First-principles data

r2SCAN meta-GGA predicts that cubic Se4 Ti2 Zn1 (Fd-3m) has a field gradient's asymmetry (Se) of 0.00.
r2SCAN meta-GGA gives orthorhombic Au1 Co1 Ti3 (Cmcm) a field gradient's asymmetry (Co) of 0.28.
r2SCAN meta-GGA predicts that trigonal Au2 C1 N1 Nb4 (P-3m1) has a field gradient's asymmetry (C) of 0.00, a field gradient Vzz (N) of -0.14 ×10²¹ V/m², a field gradient's asymmetry (N) of 0.00, a quadrupole coupling size (N) of 0.067 MHz and a highest NQR line (N) of 0.050 MHz.
r2SCAN+U predicts that quadruple perovskite TmCu3Mn4O12 has a field gradient's asymmetry (Mn) of 0.00, a quadrupole coupling size (Mn) of 11.4 MHz, a highest NQR line (Mn) of 3.41 MHz, a field gradient Vzz (O) of -7.77 ×10²¹ V/m², a field gradient's asymmetry (O) of 0.89 and a quadrupole coupling size (O) of 4.81 MHz.
r2SCAN meta-GGA predicts that BaSr2Pt7B2 (R-3m) has a field gradient's asymmetry (B) of 0.00.
r2SCAN meta-GGA predicts that V7Si (I4/mmm) has a field gradient's asymmetry (Si) of 0.00.
r2SCAN meta-GGA predicts that WRh6Pt2 (C2/m) has a field gradient's asymmetry (W) of 0.15.
r2SCAN meta-GGA predicts that hexagonal C1 S1 Sc1 Y1 (P63mc) has a field gradient's asymmetry (C) of 0.00, a field gradient Vzz (S) of 1.72 ×10²¹ V/m², a field gradient's asymmetry (S) of 0.00, a quadrupole coupling size (S) of 2.88 MHz and a highest NQR line (S) of 1.44 MHz.
r2SCAN meta-GGA gives orthorhombic Ga1 Pd2 Pt5 (Pbam) a field gradient's asymmetry (Pd) of 0.96, a quadrupole coupling size (Pd) of 38.9 MHz, a highest NQR line (Pd) of 10.4 MHz, a field gradient Vzz (Ga) of -2.67 ×10²¹ V/m² and a field gradient's asymmetry (Ga) of 0.59.
r2SCAN meta-GGA gives cubic Cu6 Mg12 Rh1 (Im-3) a field gradient's asymmetry (Cu) of 0.94, a quadrupole coupling size (Cu) of 7.27 MHz and a highest NQR line (Cu) of 4.14 MHz.
r2SCAN meta-GGA predicts that Tl2Hg(SeO3)2 (R-3m) has a field gradient's asymmetry (Tl) of 0.00, a field gradient Vzz (Se) of -32.5 ×10²¹ V/m², a field gradient's asymmetry (Se) of 0.00, a field gradient Vzz (O) of 12.9 ×10²¹ V/m² and a field gradient's asymmetry (O) of 0.28.
r2SCAN meta-GGA gives monoclinic Ba1 Sr8 (C2/m) a field gradient's asymmetry (Ba) of 0.45.